Computed values

compound & space group & case & theory & remark & result \\
\hline
amorphous Hf85Al15 oxynitride with 15% N & - & - & r2SCAN+rVV10 & a learned potential made the glass & density ρ 8.939 g/cm3; elastic modulus 154.559 GPa; ⟨CN_cation⟩ 5.940; mean bond distance 2.079 angstrom; formation energy per atom -3.325 eV/atom \\
KAlTe2 & #140 & temp. 300 K & r2SCAN+rVV10 & - & median vg (heat carriers, lowest-κ direction) 1.1 km/s; median relaxation time τ of the heat carriers in the most thermally resistive direction 11 ps \\
Ag2SnTeS2 & #44 & - & r2SCAN+rVV10 and r2SCAN & - & maximum squared thickness-shear coupling factor 4.0 %; highest e31,f under substrate clamping 0.35 C m⁻²; maximum thin-film energy harvesting figure of merit 1.2 GPa \\
CaPdSi & P21/c & dilute P solute & r²SCAN & it replaces Si; with a chemical potential of -0.62 eV for the replaced atom & heat of solution with respect to the pure elemental solute -1.27 eV \\
ZnSnAsP & #24 & temp. 300 K & r²SCAN & - & phonon frequency below which 50% of the heat is carried 35 cm⁻¹; phonon frequency below which 90% of the heat is carried 83 cm⁻¹ \\
MgCdZn2Te4 & #121 & Al_Mg defect & HSE & - & charge-state transition level (0/+) referenced to the VBM 2.22 eV; charge-state transition level (0/+) under the CBM 0.02 eV \\
Ta5Nb3Pt2 & #38 & - & r2SCAN+D3(BJ) & - & near-Fermi-level density of states (DOS, window half-width ≈ 0.4 eV) 0.975 states/eV per atom; mixing energy relative to Ta4Pt and Nb4Pt in the Fmmm structure 1.489 meV per atom \\
LiN2 & #194 & - & rev-vdW-DF2 & - & magnetization M 0.00 μB per atom \\